Calculated properties

Crystal	Space group	Method	Remark	Total magnetic moment per formula unit [μB]
ErWO4	Cmmm	PBEsol+SOC	another spin order may be lower	1.88
Ti2O3	Cc	r2SCAN+U	-	0.00
GdBiI6	R-3	r2SCAN+rVV10	-	7.00
LaCoRhPt3	Imma	HSE12s	not the ground state	3.05
TiMoS3Te	P3m1	HSE	-	0.09
Ba3SrGe2	P21/m	r²SCAN	-	0.00
SrPtTl2	Cmcm	r²SCAN	-	0.00
WMoO6	Pmn21	r2SCAN+U	-	0.00
SrLuMn4O7	Cc	r²SCAN	another spin order may be lower	1.00
Co2NiSi2	P3m1	BEEF-vdW	another spin order may be lower	1.34
Al2HfN3	P42/mmc	r²SCAN	-	0.00
Zr3Co3Ge2Si	P-6	GGA-PBE	doubtful; another spin order may be lower	0.70